[DFT (r2SCAN)] YZrTi in Pmmn: nearest-neighbour bond length d(Zr–Ti) = 2.94 Å, Y–Y nearest-neighbor distance = 3.23 Å
[DFT (r2SCAN)] tetragonal Ti₆NiCu in I4/mmm, #139: nearest-neighbour bond length d(Ti–Cu) = 2.64 Å, nearest-neighbour bond length d(Ti–Ni) = 2.64 Å, Ti–Ti nearest-neighbor distance = 2.85 Å
[DFT (r2SCAN)] Rb2Ti(PO4)2 in P-3: nearest-neighbour bond length d(P–O) = 1.52 Å, nearest-neighbour bond length d(Ti–O) = 1.95 Å, nearest-neighbour bond length d(Rb–O) = 2.83 Å
[DFT (r2SCAN)] tetragonal Zr₄IrAl in I422, #97: nearest-neighbour bond length d(Ir–Al) = 2.68 Å, nearest-neighbour bond length d(Zr–Ir) = 2.87 Å
[DFT (r2SCAN)] orthorhombic Mg₁₄GaAl in Amm2, #38: nearest-neighbour bond length d(Mg–Ga) = 3.01 Å, nearest-neighbour bond length d(Mg–Al) = 3.02 Å, Mg–Mg nearest-neighbor distance = 3.05 Å
[r2SCAN+rVV10] Rb3Pa2NpTe6 in C2/m: nearest-neighbour bond length d(Pa–Te) = 3.14 Å, nearest-neighbour bond length d(Np–Te) = 3.17 Å, nearest-neighbour bond length d(Rb–Te) = 3.59 Å
[DFT (r2SCAN)] orthorhombic NdCo₃P₂ in Pmmn, #59: nearest-neighbour bond length d(Co–P) = 2.15 Å, nearest-neighbour bond length d(Nd–P) = 2.86 Å
[DFT (r2SCAN)] cubic Ca₃AlO in Pm3̄m, #221: nearest-neighbour bond length d(Ca–O) = 2.41 Å, nearest-neighbour bond length d(Ca–Al) = 3.41 Å